DFT (r2SCAN) gives Na2ZnAlF7 (Imma) a strongest infrared line of 615 cm-1, a strongest infrared line's intensity of 472 km/mol, a total infrared intensity of 2642 km/mol and a highest polar longitudinal frequency of 711 cm-1.
rMS-RPBEl predicts that TiRu2Al5 (Pmmm) has a volume of 14.5 Å³/atom.
DFT (r2SCAN) gives ScZn3 (P63/mmc) a mean Bader basin volume (Sc) of 11.5 Å³ and a mean Bader basin volume (Zn) of 17.6 Å³.
DFT (r2SCAN) gives a (111) slab of Ti (titanium) (Fmmm) (outermost layer Ti, subsurface Ti) a surface energy of 1.89 J/m2. Measurements on Ti (phase not stated) find a mean surface energy of 1.69 J/m² (at the melting point).
SCAN+rVV10 predicts that YSi2 (yttrium disilicide) (P6/mmm) (+1.2% uniaxial strain along [1-100]) has a calculated band gap of 0.00 eV. As measured, unstrained YSi2 (phase not stated) has a band gap of 0 eV (metallic, no gap).
HSE06 + spin-orbit coupling gives holes in HfTi2O6 (C2/m) a Seebeck coefficient at 900 K (doping 1e+18 per cm³) of 874 μV/K, a Seebeck coefficient at 900 K (doping 1e+19 per cm³) of 676 μV/K, a Seebeck coefficient at 900 K (doping 1e+20 per cm³) of 478 μV/K and a Seebeck coefficient at 900 K (doping 1e+21 per cm³) of 284 μV/K.
rVV10 predicts that Sn3S3Se2Te (R3) has a lowest optical phonon at the zone centre (negative if imaginary) of 55.15 cm⁻¹.
r2SCAN+rVV10 predicts that K3Y2PaTe6 (C2/m) has a magnetic moment of 0.16 μB/atom.
DFT (r2SCAN) gives a NiAs2/AlSb (001) Schottky junction an interface energy of 0.78 J/m².
r2SCAN+rVV10 predicts that Rb3AsSe4 (Pnma) has a vibrational free energy (50 K) of 19 meV/atom, a vibrational free energy (100 K) of 10 meV/atom, a vibrational free energy (200 K) of -21 meV/atom, a vibrational free energy (298 K) of -64 meV/atom, a vibrational free energy (600 K) of -239 meV/atom and a vibrational free energy (1000 K) of -530 meV/atom.
hybrid DFT (HSE06) gives Cs23AlTh12Se36 (Cm) a calculated band gap with spin-orbit coupling of 1.68 eV, a density of 5.24 g/cm³ and an energy above competing phases of 16 meV/atom.
DFT (r2SCAN) gives K2Ag2Au (Immm) a phonon-limited resistivity at 300 K along the best direction in r2SCAN of 11.31 μΩ cm, a ratio of the highest to the lowest resistivity by direction in r2SCAN of 3.86, a phonon-limited resistivity at 77 K by Ziman's formula in r2SCAN of 3.53 μΩ cm, a rise of the phonon-limited resistivity with temperature at 300 K in r2SCAN of 0.338 % per K, a Drude lifetime of the electrons at 300 K in r2SCAN of 19.1 fs and a plasma energy in r2SCAN of 4.11 eV.
hybrid DFT (HSE06) gives KZnVCl6 (C2/c) a sizes of the largest moments within atomic spheres (V) of 1.75 μB.
BEEF-vdW predicts that Sc6TeSe4 (C2/m) has a density of states within about 0.4 eV of the Fermi level of 0.702 states/eV per atom.
DFT (r2SCAN) gives the TiGe(100) surface (Pnma) (outermost layer Ti, subsurface Ge) a work function of 3.13 eV.
DFT (PBEsol) gives Na5InF8 (R-3m) a formation energy of -2.66 eV/atom.
EAM (force field) predicts that MoPd2 (Cmcm) has a volume of 15.9 Å³/atom.
DFT (r2SCAN) predicts that the NdYbS3(011) surface (Cmcm) (outermost layer S, subsurface S, S and Nd2Yb2) has a surface energy of 0.63 J/m2.
DFT (r2SCAN) predicts that Ba3Sb2 (P-3m1) (on the lattice of Ba3Bi2) has a mean distance to the nearest neighbour of 3.588 Å and a mean distance from the Sb site to its 8 nearest neighbours of 3.699 Å.
DFT (r2SCAN) gives a neutral manganese-site vacancy in MnCo4Al5 (P4/m) a change of the net moment by a vacancy of -2.95 μB.
DFT (r2SCAN) predicts that ThNiSi (I41md) has a unscreened plasma energy of free electrons of 2.98 eV, a least unscreened plasma energy over polarisations of 2.65 eV, a lowest plasmon of 15.11 eV, a sunlight absorbed by an opaque piece of 46 %, a daylight through a 10 nm film of 23 % and a width of hyperbolic range of 0.00 eV.
AFQMC on cohesion (against r2SCAN) gives YNbO4 (yttrium niobate) (P2/c) a correction by AFQMC to the cohesive energy of 0.11 eV per atom.
DFT (r2SCAN) predicts that a (210) slab of Ba(AsF6)(BF4) (Pnma) (remark: perhaps lowered by a distortion) has a surface energy of 0.28 J/m2.
r2SCAN+rVV10 predicts that C9H13NO2S (P21) has a bulk modulus of 13 GPa.
PET-MAD-S 1.6 (machine-learned potential) gives Nb2V2Pt (Pm) (Pm order with 52% unlike pairs) an energy relative to the P2/m order of -14.17 meV/atom.
DFT (r2SCAN) gives the (110) surface of ZnScInS4 (Imma) (ending in half a plane of Zn over ScInS4) a mean surface energy of 0.56 J/m², a filled surface states above valence top of 0.56 eV and a mean tensile surface stress averaged over directions of 0.3 N/m.
r2SCAN with HSE06 band edges gives interstitial O in Bi7Ta3O18 (P1) (remark: further charges may be stable) a transition level above valence band (0/-2) of 1.18 eV and a transition level below conduction band (0/-2) of 2.49 eV.
DFT (r2SCAN) gives Ba2CuAu3Ge4 (P-4m2) a reflectance (450 nm) of 42 %, a reflectance (550 nm) of 47 %, a reflectance (633 nm) of 54 % and a reflectance (650 nm) of 54 %.
DFT (r2SCAN) gives Zr2Te (C2/m) a formation energy of -0.65 eV/atom.
HSE06 + spin-orbit coupling gives the Hg0.1875Cd0.25Mg0.5625Te/MgTe heterojunction, (001) orientation, at the in-plane lattice constant of CdTe an electron barrier from the first layer into the second of 0.800 eV, a hole barrier from the first layer into the second of 0.407 eV, a calculated first layer's gap of 1.73 eV and a calculated second layer's gap of 2.93 eV.
r2SCAN+rVV10 predicts that W(110) on ZrC(001) (rock salt structure) has a work of separation of 3.67 J/m², a work of adhesion (at most twice the metal's surface energy) of 3.67 J/m², a contact angle of 93.5 degrees and a spacing of 1.63 Å.
DFT (r2SCAN) gives RbAlAs2O7 (P-1) an electrons per atom (filled shells, As 4p) of 1.2, a band centre from the valence band top (filled shells, As 4p) of -4.81 eV, an electrons per atom (filled shells, O 2p) of 5.0 and a band centre from the valence band top (filled shells, O 2p) of -2.35 eV.